[r2SCAN] matlockite-type strontium fluorochloride (SrClF): vibrational entropy S_vib at T = 50 K = 7.8 J/(mol K), vibrational entropy S_vib at T = 100 K = 29.7 J/(mol K), vibrational entropy S_vib at T = 200 K = 68.1 J/(mol K), vibrational entropy S_vib at T = 298 K = 94.8 J/(mol K), vibrational entropy S_vib at T = 600 K = 145.2 J/(mol K), vibrational entropy S_vib at T = 1000 K = 183.0 J/(mol K)
[PBEsol+DMFT] B2 RuAl [Pm-3m], -0.5% biaxial strain in the (110) plane: electronic specific-heat coefficient γ = 4.498 mJ/(mol K²)
[PBEsol+DMFT] AgTiZr [P4/nmm, #129], (100)-oriented surface, thickness t = 10.4 Å: electronic specific-heat coefficient γ = 11.523 mJ/(mol K²)
[r2SCAN] NiCaBN [P4/nmm, #129]: E above hull = 0.0 meV per atom, cohesive energy of the solid = 5.41 eV atom⁻¹, electronic DOS g(EF) = 0.12 per eV per atom, Sommerfeld parameter γ from the bare DOS at EF = 1.08 mJ/(mol K²), mass per unit volume = 4.40 g/cm^3; vs expt.: density = 4.309 g/cm³ (tetragonal, from X-ray cell)
[r2SCAN] Be2MgN2 [P-3m1, #164]: lowest Γ-point phonon frequency excluding acoustic modes (imaginary reported as negative) = 332.8 cm⁻¹, isotropically averaged linear thermal expansion coefficient (TEC) at 300 K = 7.623 10⁻⁶/K, CTE perpendicular to c at 300 K = 7.431 10⁻⁶/K, linear thermal expansion coefficient parallel to the c axis at 300 K = 8.009 10⁻⁶/K, Grüneisen parameter at 300 K = 1.443, Cp(300 K) = 72.30 J/(mol K)
[PBEsol+DMFT] Y2FeC2 [C2/m], (001) surface, 5.6 Å film: electronic specific-heat coefficient γ = 19.820 mJ/(mol K²)
[r2SCAN] GaAu2BaSi [P4/nmm, #129]: E above hull = 21 meV per atom, cohesive energy of the solid = 3.84 eV atom⁻¹, electronic DOS g(EF) = 0.46 per eV per atom, Sommerfeld parameter γ from the bare DOS at EF = 5.50 mJ/(mol K²), mass per unit volume = 9.53 g/cm^3, formation energy with SOC = -0.577 eV atom⁻¹
[PBEsol] TaAu3Te4 [P-43m, #215]: lowest Γ-point phonon frequency excluding acoustic modes (imaginary reported as negative) = 36.24 cm⁻¹, mean electronic dielectric constant ε∞ = 10.69, Grüneisen parameter at 300 K = 0.583, Cp(300 K) = 194.96 J/(mol K), entropy at 298.15 K = 371.04 J/(mol K), mean long-wavelength refractive index = 3.270
[r2SCAN] Ba2(O2)F2 [C2/m]: molar heat capacity at constant volume at 50 K = 39.6 J/(mol K), molar heat capacity at constant volume at 100 K = 86.4 J/(mol K), molar heat capacity at constant volume at 200 K = 122.4 J/(mol K), molar heat capacity at constant volume at 298 K = 134.4 J/(mol K), molar heat capacity at constant volume at 600 K = 144.6 J/(mol K), molar heat capacity at constant volume at 1000 K = 147.6 J/(mol K)
[r2SCAN] Cr21Fe2C6 [Fm-3m]: E above hull = 119 meV per atom, cohesive energy of the solid = 4.31 eV atom⁻¹, electronic DOS g(EF) = 0.61 per eV per atom, Sommerfeld parameter γ from the bare DOS at EF = 41.8 mJ/(mol K²), mass per unit volume = 7.20 g/cm^3
[r2SCAN] Cu2MgCa8 [C2/m, #12]: E above hull = 67 meV per atom, cohesive energy of the solid = 2.38 eV atom⁻¹, electronic DOS g(EF) = 0.73 per eV per atom, Sommerfeld parameter γ from the bare DOS at EF = 18.9 mJ/(mol K²), mass per unit volume = 2.14 g/cm^3
[r²SCAN+rVV10] rubidium tetrachloroaurate (RbAuCl4) [C2/c, #15]: molar heat capacity at constant volume at 50 K = 66.0 J/(mol K), molar heat capacity at constant volume at 100 K = 102.6 J/(mol K), molar heat capacity at constant volume at 200 K = 131.4 J/(mol K), molar heat capacity at constant volume at 298 K = 140.4 J/(mol K), molar heat capacity at constant volume at 600 K = 147.0 J/(mol K), molar heat capacity at constant volume at 1000 K = 148.8 J/(mol K)
[r2SCAN] Y2CrB6 [Pbam]: E above hull = 35 meV per atom, cohesive energy of the solid = 6.07 eV atom⁻¹, electronic DOS g(EF) = 0.23 per eV per atom, Sommerfeld parameter γ from the bare DOS at EF = 4.95 mJ/(mol K²), mass per unit volume = 5.11 g/cm^3
[r2SCAN] PdMg4Ba [Pmma, #51]: E above hull = 4 meV per atom, cohesive energy of the solid = 2.47 eV atom⁻¹, electronic DOS g(EF) = 0.55 per eV per atom, Sommerfeld parameter γ from the bare DOS at EF = 7.80 mJ/(mol K²), mass per unit volume = 3.56 g/cm^3
[r²SCAN+rVV10] La2AgAlTe5 [Cmc21]: vibrational entropy S_vib at T = 50 K = 81.9 J/(mol K), vibrational entropy S_vib at T = 100 K = 187.2 J/(mol K), vibrational entropy S_vib at T = 200 K = 324.0 J/(mol K), vibrational entropy S_vib at T = 298 K = 408.6 J/(mol K), vibrational entropy S_vib at T = 600 K = 563.4 J/(mol K), vibrational entropy S_vib at T = 1000 K = 676.8 J/(mol K)
[r2SCAN] pure Pd2Ga: ΔV/V on formation from the elements = -10.7 %, formation energy relative to the pure elements = -189.3 kJ/mol, E(compound) − E(competing phases) = -10.2 kJ/mol, tensile modulus = 135 GPa, bulk elastic modulus = 165 GPa, modulus of rigidity (G) = 49 GPa